{"compound": "intermetallic AgGa2", "space_group": "No. 164", "method": "r²SCAN", "G-modulus [GPa]": 25.2, "E [GPa]": 68.2, "Poisson's ratio (μ)": 0.36, "density ρ [g/cm³]": 7.97, "bulk modulus (K) [GPa]": 76.4, "elastic anisotropy index Aᵁ": 1.9}
{"compound": "SrZn2N2", "space_group": "P-3m1", "system": "electrons", "method": "r2SCAN+SOC", "S (300 K, doping 1e+18 cm⁻³) [μV/K]": -240, "S (300 K, doping 1e+19 cm⁻³) [μV/K]": -87, "S (300 K, doping 1e+20 cm⁻³) [μV/K]": -26}
{"compound": "Li5AuO4 (lithium gold oxide)", "space_group": "No. 12", "method": "r2SCAN shifted to the HSE06 gap", "long-wavelength refractive index": 1.90, "ion-clamped dielectric constant": 3.62, "RI at 589 nm": 1.96, "zero-frequency electronic birefringence Δn(0)": 0.323, "birefringence (λ = 589 nm)": 0.366, "Abbe number Vd": 24}
{"compound": "HfTiCl6 (hafnium titanium chloride)", "space_group": "No. 163", "method": "r2SCAN+U+rVV10", "hafnium 5d occupation number per atom": 2.4, "titanium 3d occupation number per atom": 2.6, "DOS-weighted average of E − E_VBM over occupied Ti 3d states [eV]": -1.39, "chlorine 3p occupation number per atom": 5.4, "DOS-weighted average of E − E_VBM over occupied Cl 3p states [eV]": -4.29}
{"compound": "YMgAu2Al2", "space_group": "P-3m1", "method": "r²SCAN", "cell volume per atom [Å³ per atom]": 19.4}
{"compound": "Ba2MgSe3 (barium magnesium selenide)", "space_group": "No. 62", "system": "600 K", "method": "r2SCAN+rVV10", "100 × F_cubic/F_harmonic at classical thermal displacements": 28, "four-phonon share of heat-carrying phonon scattering in per cent": 13, "coherence contribution to lattice thermal conductivity in percent": 18}
{"compound": "Ba3Pa2PuAs6 (barium protactinium plutonium arsenide)", "space_group": "No. 12", "method": "r2SCAN+rVV10", "DOS(EF) (with SOC) [per eV per atom]": 0.78}
{"compound": "YNi2Ge2 (yttrium nickel germanide)", "space_group": "No. 139", "method": "GGA-PBEsol", "cell volume per atom [Å³ per atom]": 15.6}
{"compound": "Hf4PdCuP2", "space_group": "Pm", "method": "r²SCAN", "hafnium 5d occupation number per atom": 3.1, "barycentre of the filled part of the Hf 5d band referenced to the Fermi energy [eV]": -2.45, "palladium 4d occupation number per atom": 9.0, "barycentre of the filled part of the Pd 4d band referenced to the Fermi energy [eV]": -4.33, "copper 3d occupation number per atom": 9.6, "barycentre of the filled part of the Cu 3d band referenced to the Fermi energy [eV]": -3.96}
{"compound": "In3Ti2Cl9", "space_group": "Cmc21", "method": "r2SCAN+U+rVV10", "hull distance [meV/atom]": 0.0, "density ρ [g/cm³]": 3.44}
{"compound": "AgHf4S8 (silver hafnium sulfide)", "space_group": "No. 216", "method": "r²SCAN", "G-modulus [GPa]": 26.2, "E [GPa]": 69.3, "Poisson's ratio (μ)": 0.32, "density ρ [g/cm³]": 6.13, "bulk modulus (K) [GPa]": 65.2, "elastic anisotropy index Aᵁ": 0.63}
{"compound": "topaz-type Al2GeO4F2", "method": "r²SCAN", "ratio of bulk to shear moduli (K/G)": 1.52, "P-wave velocity VP [km/s]": 8.09, "shear-wave speed cs [km/s]": 4.79, "Debye sound velocity vD [km/s]": 5.30, "Debye characteristic temperature [K]": 730, "amorphous limit of the lattice thermal conductivity [W/(m·K)]": 2.1}